DFT-r2SCAN run on In2Ag4Y3 (C2/m) finished: imaginary part of the interband dielectric function at 0.5 eV = 77, imaginary part of the interband dielectric function at 0.75 eV = 56, imaginary part of the interband dielectric function at 1 eV = 35, imaginary part of the interband dielectric function at 1.25 eV = 24, imaginary part of the interband dielectric function at 1.5 eV = 18, imaginary part of the interband dielectric function at 2 eV = 10
DFT-r2SCAN run on Ni4CuS8 (F-43m) finished: imaginary part of the interband dielectric function at 3 eV = 11, imaginary part of the interband dielectric function at 5 eV = 4.3
DFT-r2SCAN run on Rh3SnBi2 (Cmcm) finished: imaginary part of the interband dielectric function at 0.5 eV = 50, imaginary part of the interband dielectric function at 0.75 eV = 33, imaginary part of the interband dielectric function at 1 eV = 32, imaginary part of the interband dielectric function at 1.25 eV = 27, imaginary part of the interband dielectric function at 1.5 eV = 18, imaginary part of the interband dielectric function at 2 eV = 12
DFT-r2SCAN run on Rh3PtSi2 (Pmc21) finished: imaginary part of the interband dielectric function at 0.5 eV = 71, imaginary part of the interband dielectric function at 0.75 eV = 51, imaginary part of the interband dielectric function at 1 eV = 39, imaginary part of the interband dielectric function at 1.25 eV = 39, imaginary part of the interband dielectric function at 1.5 eV = 25, imaginary part of the interband dielectric function at 2 eV = 20
DFT-r2SCAN run on Ga2ZnY2 (P4/mbm) finished: imaginary part of the interband dielectric function at 0.5 eV = 41, imaginary part of the interband dielectric function at 0.75 eV = 33, imaginary part of the interband dielectric function at 1 eV = 32, imaginary part of the interband dielectric function at 1.25 eV = 36, imaginary part of the interband dielectric function at 1.5 eV = 26, imaginary part of the interband dielectric function at 2 eV = 15
DFT-r2SCAN run on RhTiHf (P4/nmm) finished: imaginary part of the interband dielectric function at 0.5 eV = 80, imaginary part of the interband dielectric function at 0.75 eV = 51, imaginary part of the interband dielectric function at 1 eV = 38, imaginary part of the interband dielectric function at 1.25 eV = 32, imaginary part of the interband dielectric function at 1.5 eV = 27, imaginary part of the interband dielectric function at 2 eV = 30
DFT-r2SCAN run on AlCu2Ni6Ca3 (R-3m) finished: imaginary part of the interband dielectric function at 0.5 eV = 66, imaginary part of the interband dielectric function at 0.75 eV = 58, imaginary part of the interband dielectric function at 1 eV = 38, imaginary part of the interband dielectric function at 1.25 eV = 35, imaginary part of the interband dielectric function at 1.5 eV = 31, imaginary part of the interband dielectric function at 2 eV = 17
DFT-r2SCAN run on Ta6GaAl (R-3) finished: imaginary part of the interband dielectric function at 0.5 eV = 100, imaginary part of the interband dielectric function at 0.75 eV = 58, imaginary part of the interband dielectric function at 1 eV = 29, imaginary part of the interband dielectric function at 1.25 eV = 27, imaginary part of the interband dielectric function at 1.5 eV = 24, imaginary part of the interband dielectric function at 2 eV = 27
DFT-r2SCAN run on Pt2RhGe3 (R-3c) finished: imaginary part of the interband dielectric function at 3 eV = 9.9, imaginary part of the interband dielectric function at 5 eV = 10
DFT-r2SCAN run on AuPtZr2 (P2_1/m) finished: imaginary part of the interband dielectric function at 0.5 eV = 42, imaginary part of the interband dielectric function at 0.75 eV = 36, imaginary part of the interband dielectric function at 1 eV = 34, imaginary part of the interband dielectric function at 1.25 eV = 30, imaginary part of the interband dielectric function at 1.5 eV = 25, imaginary part of the interband dielectric function at 2 eV = 18
DFT-r2SCAN run on InAuAgZr (F-43m) finished: imaginary part of the interband dielectric function at 3 eV = 15, imaginary part of the interband dielectric function at 5 eV = 10
DFT-r2SCAN run on Cu15Pd2Ba2 (R-3m) finished: imaginary part of the interband dielectric function at 0.5 eV = 114, imaginary part of the interband dielectric function at 0.75 eV = 53, imaginary part of the interband dielectric function at 1 eV = 33, imaginary part of the interband dielectric function at 1.25 eV = 24, imaginary part of the interband dielectric function at 1.5 eV = 22, imaginary part of the interband dielectric function at 2 eV = 13
DFT-r2SCAN run on Mg2In3Sn3 (Pmmm) finished: imaginary part of the interband dielectric function at 3 eV = 7.3, imaginary part of the interband dielectric function at 5 eV = 1.5
DFT-r2SCAN run on Pd3Ag2Au3 (Immm) finished: imaginary part of the interband dielectric function at 3 eV = 11, imaginary part of the interband dielectric function at 5 eV = 4.7
DFT-r2SCAN run on Sn2Ni8Sb (Immm) finished: imaginary part of the interband dielectric function at 0.5 eV = 55, imaginary part of the interband dielectric function at 0.75 eV = 39, imaginary part of the interband dielectric function at 1 eV = 39, imaginary part of the interband dielectric function at 1.25 eV = 33, imaginary part of the interband dielectric function at 1.5 eV = 25, imaginary part of the interband dielectric function at 2 eV = 15
DFT-r2SCAN run on TlHg3Ba4 (I4/mmm) finished: imaginary part of the interband dielectric function at 0.5 eV = 55, imaginary part of the interband dielectric function at 0.75 eV = 34, imaginary part of the interband dielectric function at 1 eV = 28, imaginary part of the interband dielectric function at 1.25 eV = 21, imaginary part of the interband dielectric function at 1.5 eV = 16, imaginary part of the interband dielectric function at 2 eV = 11
DFT-r2SCAN run on LaMnAgGe2 (I-4m2) finished: imaginary part of the interband dielectric function at 3 eV = 14, imaginary part of the interband dielectric function at 5 eV = 8.3
r²SCAN+rVV10 run on AgSb4 (P21/c) finished: imaginary part of the interband dielectric function at 0.5 eV = 28, imaginary part of the interband dielectric function at 0.75 eV = 22, imaginary part of the interband dielectric function at 1 eV = 18, imaginary part of the interband dielectric function at 1.25 eV = 17, imaginary part of the interband dielectric function at 1.5 eV = 17, imaginary part of the interband dielectric function at 2 eV = 21
DFT-r2SCAN run on CuRh2Zr (Fm-3m) finished: imaginary part of the interband dielectric function at 3 eV = 20, imaginary part of the interband dielectric function at 5 eV = 12
DFT-r2SCAN run on GaIn3IrSr (Pmma) finished: imaginary part of the interband dielectric function at 3 eV = 15, imaginary part of the interband dielectric function at 5 eV = 7.6
DFT-r2SCAN run on In4Cu2Sr3 (C2/m) finished: imaginary part of the interband dielectric function at 3 eV = 8.8, imaginary part of the interband dielectric function at 5 eV = 3.9
DFT-r2SCAN run on Pd2BaGe (R-3m) finished: imaginary part of the interband dielectric function at 0.5 eV = 5.9, imaginary part of the interband dielectric function at 0.75 eV = 5.3, imaginary part of the interband dielectric function at 1 eV = 4.8, imaginary part of the interband dielectric function at 1.25 eV = 5.7, imaginary part of the interband dielectric function at 1.5 eV = 8.5, imaginary part of the interband dielectric function at 2 eV = 10
DFT-r2SCAN run on Au3La2Ge (Fmmm) finished: imaginary part of the interband dielectric function at 0.5 eV = 58, imaginary part of the interband dielectric function at 0.75 eV = 40, imaginary part of the interband dielectric function at 1 eV = 41, imaginary part of the interband dielectric function at 1.25 eV = 27, imaginary part of the interband dielectric function at 1.5 eV = 21, imaginary part of the interband dielectric function at 2 eV = 13